DFT results

According to HSE06 hybrid DFT, ruthenium at the niobium position in amorphous niobium-oxygen (28.6 at.% Nb and 71.4 at.% O) (mean across sites) (remark: this method failed its lab check; a learned potential made the glass) has an E(2-/3-) - E_VBM of 3.71 eV, an E_CBM - E(2-/3-) of 0.61 eV, an E(0/2-) - E_VBM of 2.88 eV and an E_CBM - E(0/2-) of 1.44 eV.

At the HSE06 hybrid DFT level, aluminum at the magnesium position in Mg5CdO6 (C2/m) (Wyck. 2a, frac. coords. 0 0 0) shows an E(1+/0) - E_VBM of 4.53 eV and an E_CBM - E(1+/0) of 0.03 eV.

According to r2SCAN meta-GGA, a carbon divacancy (V(C)–V(C)) in 4H-SiC (P63mc) has an E(4+/3+) - E_VBM of -0.08 eV, an E(3+/2+) - E_VBM of 0.11 eV, an E(2+/1+) - E_VBM of 0.84 eV, an E(1+/0) - E_VBM of 1.29 eV, an E(0/1-) - E_VBM of 1.93 eV and an E(1-/2-) - E_VBM of 2.41 eV.

At the r2SCAN with HSE06 band edges level, nitrogen at the oxygen position in Sr3CaHf4O12 (Pm) (Wyck. 2c, x/a = 0.71, y/b = 0.29, z/c = 0.69) (remark: further charges may be stable) shows an E(0/1-) - E_VBM of 2.32 eV and an E_CBM - E(0/1-) of 3.59 eV.

According to r2SCAN with HSE06 band edges, tantalum at the hafnium position in Ba3HfF10 (Cmcm) has an E(1+/0) - E_VBM of 5.98 eV, an E_CBM - E(1+/0) of 2.97 eV and an E(0/1-) - E_VBM of 8.40 eV.

According to r2SCAN with HSE06 band edges, Al on Zn's site in CuZn3InS5 (P1) (site 1a at 0.0 0.2 0.4) has an E(1+/0) - E_VBM of 2.14 eV and an E_CBM - E(1+/0) of 0.03 eV.

According to r2SCAN with HSE06 band edges, a fluorine monovacancy in BaPbF6 (R-3) has an E(1+/0) - E_VBM of 3.75 eV, an E_CBM - E(1+/0) of 1.62 eV, an E(0/1-) - E_VBM of 3.97 eV and an E_CBM - E(0/1-) of 1.39 eV.

According to r2SCAN with HSE06 band edges, magnesium at the copper position in CuZn2GaS4 (I-42m) has an E(1+/0) - E_VBM of 2.60 eV and an E_CBM - E(1+/0) of 0.03 eV.

At the HSE06 hybrid DFT level, interstitial antimony in Cu3SbSe3 (Pnma) (remark: further charges may be stable) shows an E(3+/1+) - E_VBM of 0.24 eV, an E_CBM - E(3+/1+) of 1.08 eV, an E(1+/0) - E_VBM of 0.46 eV, an E_CBM - E(1+/0) of 0.86 eV, an E(0/1-) - E_VBM of 0.61 eV and an E_CBM - E(0/1-) of 0.71 eV.

According to PBE0, the nitrogen-nitrogen pair (N(O)–N(O)) in low quartz (SiO2) (remark: the host may rearrange around N_O–N_O(0); N_O–N_O(0) may not be converged) has an E(1+/0) - E_VBM of 2.80 eV and an E(0/1-) - E_VBM of 5.00 eV.

At the HSE06 hybrid DFT level, an oxygen monovacancy in Hf7TiO16 (P1) (Wyck. 1a, frac. coords. 0.36 0.12 0.3) (remark: further charges may be stable) shows an E(2+/1+) - E_VBM of 3.61 eV, an E_CBM - E(2+/1+) of 1.13 eV, an E(1+/0) - E_VBM of 3.72 eV and an E_CBM - E(1+/0) of 1.03 eV.

According to r2SCAN with HSE06 band edges, a silicon antisite on the magnesium site in chalcopyrite MgSiAs2 has an E(2+/1+) - E_VBM of 0.95 eV, an E_CBM - E(2+/1+) of 0.86 eV, an E(1+/0) - E_VBM of 1.24 eV and an E_CBM - E(1+/0) of 0.56 eV.